Sc6RhAl5 (Cmmm) was studied in r²SCAN, where its average Bader charge of Sc equals 1.37 e, its average Bader charge of Rh equals -2.16 e and its average Bader charge of Al equals -1.21 e.